Calculated properties

Task: estimate the HSE06 with spin–orbit coupling result for electrons as charge carriers in vendidaite (Al2(SO4)(OH)3Cl·6H2O).
Answer: Seebeck coefficient S at T = 600 K and doping concentration 1e+18 cm⁻³ -493 μV K⁻¹, Seebeck coefficient S at T = 600 K and doping concentration 1e+19 cm⁻³ -298 μV K⁻¹ and Seebeck coefficient S at T = 600 K and doping concentration 1e+20 cm⁻³ -125 μV K⁻¹

Task: estimate the r2SCAN+rVV10 result for monoclinic La6Sb3TeSe2 in C2/m, no. 12.
Answer: La 5d orbital occupancy per atom 2.1, La 4f orbital occupancy per atom 0.2, occupied La 4f band center relative to the Fermi level -2.07 eV, Sb 5s orbital occupancy per atom 1.5, occupied Sb 5s band center relative to the Fermi level -9.23 eV and Sb 5p orbital occupancy per atom 3.7

Q: What does r²SCAN give for Zr2FeNiSb2 in R3m?
A: The square of the largest thickness-shear coupling factor k is 1.3 %, the maximum effective transverse piezoelectric coefficient e31,f is 0.68 C/m2 and the highest figure of merit for piezoelectric energy harvesting is 1.8 GPa.

Q: What does r²SCAN give for trigonal HgSnTeO6 in P-31c, no. 163?
A: The calculated smallest direct gap is 1.12 eV and the calculated E_gap with SO coupling is 1.02 eV.

Task: estimate the r²SCAN result for tetragonal ErCu4Al8 (100) in I4/mmm, no. 139 (terminated by a half layer of Al, with Al and 4 Cu beneath).
Answer: vacuum work function 4.48 eV

Q: What does HSE give for orthorhombic Ba2AgO3 in Immm, no. 71?
A: The calculated bandgap energy is 1.25 eV.

Experimentally, unstrained AgInTe2 (I-42d) has a smallest direct gap of 1.12 eV (300 K, absorption).
Q: What does GW (G₀W₀@r2SCAN) give for tetragonal AgInTe2 in I-42m, no. 121 (-0.5% biaxial strain in the (110) plane)?
A: The calculated minimum direct band gap is 1.870 eV.

Q: What does PET-MAD-S 1.6 (machine-learned potential) give for tetragonal SrCuGaN in P4/nmm, no. 129?
A: The K0 is 82 GPa.

Q: What does optB86b-vdW give for tetragonal PdSeI in P4_2/mmc, no. 131?
A: The mass density is 6.51 g/cm3, the E_hull (compound itself excluded from the hull) is 0 meV per atom and the density of states at the Fermi energy is 0.34 per eV per atom.

Q: What does r²SCAN give for MgHgZn2Te4 in Cm?
A: The harmonic average of the effective mass of holes over crystal directions is 0.236 mₑ.

Q: What does r²SCAN give for monoclinic Ca5Sm2Rh (201) in C2/m, no. 12?
A: The vacuum work function is 2.78 eV.

As measured, CuAlO2 (delafossite, R-3m) has a linear thermal expansion coefficient of 4.1 10⁻⁶/K (along c).
Task: estimate the r²SCAN result for 2H-CuAlO2.
Answer: linear thermal expansion coefficient αa at room temperature 8.5 10⁻⁶/K, αb (300 K) 8.5 10⁻⁶/K and lattice thermal expansion coefficient (1/c)(dc/dT) at room temperature 2.1 10⁻⁶/K